Simulation summary

Crystal & Symmetry & Functional & Result \\
\hline
Pb3GeS2Te2 & P4/mmm & MACE-MPA-0 (machine-learned potential) & conventional cell volume (8 atoms) 239.5 Å³ \\
β-Ga2O3 & C2/m & r2SCAN meta-GGA & conventional cell volume 210.1 Å³; number of atoms in the cell 20 \\
intermetallic Ag2InSn3 & Fmm2 & PET-OMat-S (machine-learned potential) & conventional cell volume (Z = 4) 576.9 Å³ \\
intermetallic NbIrAgPt & Pmmm & DFT (PBEsol) & conventional cell volume (Z = 1) 62.03 Å³ \\